Computed values

| Formula | Symmetry | Method | Result |
|---|---|---|---|
| BaSr4U3O14 | Cmce | r2SCAN shifted to the HSE06 gap with spin–orbit coupling | long-wavelength limit of the optical refractive index n_∞ 1.94; electronic contribution to the dielectric constant 3.78; refractive index at a wavelength of 589 nm 1.99; birefringence Δn at long wavelengths 0.022; Δn at 589 nm 0.017; Abbe no. 30 |
| Sc3Ti2TaN6 | C2/m | r²SCAN | ρλ figure of merit along the worst transport axis 11.5 ×10⁻¹⁶ Ω m² |
| TiIr2Cu | I4/mmm | GGA-PBEsol | frequency of the lowest Γ-point optical mode (negative values denote imaginary frequencies) 114.2 cm-1; ρ_ph(300 K) in the ab plane 21.98 uOhm cm; ρ_c (phonon-limited, 300 K) 20.91 uOhm cm; electron-phonon coupling constant λ 0.585; electronic mean free path at T = 300 K 4.119 nm |
| La2Pd4Pt2Si | I4/mmm | r²SCAN | La 5d PDOS per atom integrated over occupied states 2.0; centre of gravity of the occupied La 5d states with respect to the Fermi energy -3.50 eV; La 4f PDOS per atom integrated over occupied states 0.2; centre of gravity of the occupied La 4f states with respect to the Fermi energy -2.89 eV; Pd 4d PDOS per atom integrated over occupied states 9.3; centre of gravity of the occupied Pd 4d states with respect to the Fermi energy -3.34 eV |